Simulation summary

Q: What does r²SCAN+rVV10 give for Cmce Bi2TeO6(010) on P42/nmc ZrO2(100)?
A: The work of separation W_sep is 2.05 J m⁻², the minimum distance across the interface d_min is 2.03 Å and the interface dipole is 1.84 eV.

Task: estimate the WC result for SrCa4Ag5 (P4/mmm).
Answer: N(E) within ~0.2 eV of EF 0.692 states/eV per atom

Q: What does r²SCAN give for Na3AmF8 (I4/mmm)?
A: The density of states effective mass for electrons is 6.3 m0, the effective density of states in the conduction band at 300 K is 4e+20 cm^-3, the energy of the next same-spin conduction band above the lowest conduction band is 0.00 eV, the energy separation to the opposite-spin conduction band minimum is 1.43 eV, the mh is 5.0 m0 and the mdh* is 6.7 m0.

Task: estimate the r²SCAN result for Ta6S (C2/c).
Answer: F_vib including zero-point energy at 50 K 29 meV atom⁻¹, F_vib including zero-point energy at 100 K 25 meV atom⁻¹, F_vib including zero-point energy at 200 K 5 meV atom⁻¹, F_vib including zero-point energy at 298 K -27 meV atom⁻¹, F_vib including zero-point energy at 600 K -166 meV atom⁻¹ and F_vib including zero-point energy at 1000 K -409 meV atom⁻¹

Q: What does r²SCAN give for Ni5Cu (P-6m2)?
A: The distance between nearest nickel atoms is 2.45 Å and the distance between nearest copper atoms is 2.46 Å.

Task: estimate the r²SCAN with HSE06 band edges result for TaNi2 on AlN(10-10) (remark: this method failed its lab check).
Answer: Schottky barrier to the conduction band 2.99 eV and Schottky barrier to the valence band 2.62 eV

Task: estimate the r²SCAN result for Rb2PtF4 (P4/mmm).
Answer: average Bader volume of Rb 24.7 Å³, average Bader volume of Pt 20.9 Å³ and average Bader volume of F 15.5 Å³

Q: What does r²SCAN give for the (11-26) surface of ZnPtF6 (R-3) (ending in 2 F (out of 3 F) over F (out of 3 F) and ZnPt)?
A: The surface energy is 0.7 J m⁻².